r2SCAN predicts that La$_2$AgGa$_7$ in P4mm, No. 99 has a formation energy of -0.56 eV atom⁻¹.
SevenNet-0 (machine-learned potential) gives U4CoPt3Sn2 in Amm2 a formation energy of -0.52 eV atom⁻¹.
r2SCAN gives LaPdAg2 in I4/mmm a formation energy of -0.38 eV atom⁻¹.
PBEsol predicts that Sr$_2$Zn$_2$GeSn in P$\bar{6}$m2, No. 187 has a formation energy of -0.53 eV atom⁻¹.
HSEsol gives Sn2O3 in P21/c a formation energy of -1.58 eV atom⁻¹.
LDA gives Sc4In3N7 in R3m (remark: doubtful: it includes the strain energy of another functional's geometry) a formation energy of -1.31 eV atom⁻¹.
LDA predicts that Sn$_2$PbGeSe$_8$ in P2/m, No. 10 (remark: doubtful: it includes the strain energy of another functional's geometry) has a formation energy of -0.15 eV atom⁻¹.
r2SCAN predicts that CaCePt$_2$As$_2$ in P$\bar{3}$m1, No. 164 has a formation energy of -1.28 eV atom⁻¹.
r2SCAN gives La$_2$Pt$_3$Si in Pmm2, No. 25 a formation energy of -1.21 eV atom⁻¹.
When Na2TeO3 (P21/c) is measured, the formation enthalpy is -1003 kJ/mol, or -1.733 eV/atom. r2SCAN gives sodium tellurite in P2$_1$/c, No. 14 a formation energy of -1.63 eV atom⁻¹.
r2SCAN+rVV10 predicts that NaAcSe$_2$ in R$\bar{3}$m, No. 166 has a formation energy of -2.00 eV atom⁻¹.
PET-OMat-S (machine-learned potential) gives Sc$_6$ZnSe$_2$ in P$\bar{6}$2m, No. 189 a formation energy of -0.73 eV atom⁻¹.
SevenNet-0 (machine-learned potential) gives Ba$_2$Pt$_4$InSn in P$\bar{3}$m1, No. 164 a formation energy of -0.73 eV atom⁻¹.
r2SCAN predicts that Zr2FePd9 in P4/mmm has a formation energy of -0.62 eV atom⁻¹.
r2SCAN predicts that K2PdO2 in Immm has a formation energy of -1.20 eV atom⁻¹.
r2SCAN predicts that PdInGa in Pnma, No. 62 has a formation energy of -0.43 eV atom⁻¹.